Computed values

We ran r2SCAN with spin–orbit coupling on Rb2CdCl4 (space group I4/mmm) and found that its SOC-induced valence-band spin splitting is 0.00 meV, its valence-band linear Rashba/Dresselhaus spin-splitting coefficient is 0.00 eV Å, its spin-splitting energy ΔE (CB) is 0.00 meV and its conduction band spin splitting parameter α_c is 0.00 eV Å. We ran r2SCAN with spin–orbit coupling on NbSb3(PO4)6 (space group R3) and found that its SOC-induced valence-band spin splitting is 0.00 meV and its spin-splitting energy ΔE (CB) is 0.00 meV. When MgSn(SO4)3 (space group R3c, rhombohedral) is calculated with r2SCAN with spin–orbit coupling, the SOC-induced valence-band spin splitting is 0.00 meV and the spin-splitting energy ΔE (CB) is 0.00 meV. When C13H10Cl2N2O (space group C2/c, monoclinic) is calculated with r2SCAN with spin–orbit coupling, the SOC-induced valence-band spin splitting is 0.00 meV, the valence-band linear Rashba/Dresselhaus spin-splitting coefficient is 0.00 eV Å, the spin-splitting energy ΔE (CB) is 0.00 meV and the conduction band spin splitting parameter α_c is 0.00 eV Å. When C6H13N3O2S (space group P-1, triclinic) is calculated with r2SCAN with spin–orbit coupling, the SOC-induced valence-band spin splitting is 0.00 meV, the valence-band linear Rashba/Dresselhaus spin-splitting coefficient is 0.00 eV Å, the spin-splitting energy ΔE (CB) is 0.00 meV and the conduction band spin splitting parameter α_c is 0.00 eV Å. When NaLiZn3O4 (space group Cm, monoclinic) is calculated with r2SCAN with spin–orbit coupling, the SOC-induced valence-band spin splitting is 0.00 meV, the valence-band linear Rashba/Dresselhaus spin-splitting coefficient is 0.08 eV Å and the spin-splitting energy ΔE (CB) is 0.00 meV. When NaNO (space group P2_1/c, monoclinic) is calculated with r2SCAN with spin–orbit coupling, the SOC-induced valence-band spin splitting is 0.00 meV, the valence-band linear Rashba/Dresselhaus spin-splitting coefficient is 0.00 eV Å, the spin-splitting energy ΔE (CB) is 0.00 meV and the conduction band spin splitting parameter α_c is 0.00 eV Å. We ran r2SCAN with spin–orbit coupling on Zn3BeO4 (space group Pmn2_1, orthorhombic) and found that its SOC-induced valence-band spin splitting is 0.00 meV and its spin-splitting energy ΔE (CB) is 0.00 meV. We ran r2SCAN with spin–orbit coupling on K7O2IBr2 (space group I4/mmm, tetragonal) and found that its SOC-induced valence-band spin splitting is 0.00 meV, its valence-band linear Rashba/Dresselhaus spin-splitting coefficient is 0.00 eV Å, its spin-splitting energy ΔE (CB) is 0.00 meV and its conduction band spin splitting parameter α_c is 0.00 eV Å. When RbPbNbS4 (space group P2_1/m, monoclinic) is calculated with r2SCAN with spin–orbit coupling, the SOC-induced valence-band spin splitting is 0.00 meV, the valence-band linear Rashba/Dresselhaus spin-splitting coefficient is 0.00 eV Å, the spin-splitting energy ΔE (CB) is 0.00 meV and the conduction band spin splitting parameter α_c is 0.00 eV Å. We ran r2SCAN with spin–orbit coupling on GaSnAsO6 (space group P-31c, trigonal) and found that its SOC-induced valence-band spin splitting is 0.00 meV, its valence-band linear Rashba/Dresselhaus spin-splitting coefficient is 0.00 eV Å, its spin-splitting energy ΔE (CB) is 0.00 meV and its conduction band spin splitting parameter α_c is 0.00 eV Å. We ran r2SCAN with spin–orbit coupling on C2H6KO6P (space group P2_1/c, monoclinic) and found that its SOC-induced valence-band spin splitting is 0.00 meV, its valence-band linear Rashba/Dresselhaus spin-splitting coefficient is 0.00 eV Å, its spin-splitting energy ΔE (CB) is 0.00 meV and its conduction band spin splitting parameter α_c is 0.00 eV Å.